Cs3NaMoWO8 in P3m1 by DFT-HSE06 => unit cell volume 296.4 Å³, number of atoms in the cell 14
TiTa₂Nb₂N₅ in R3m by DFT-PBE => volume of the conventional unit cell (hexagonal axes) 317.0 Å³, number of atoms in the cell 30, volume per atom 10.57 Å³
Ba₃Mg₂Cu₂Bi₄ in P-3m1 by DFT (LDA) => unit cell volume 330.3 Å³, number of formula units Z 1, volume per atom 30.02 Å³
Rb4BrCl3 in Pm-3m by PET-OMAD-S (machine-learned potential) => unit-cell volume 291.2 Å³, number of formula units Z 1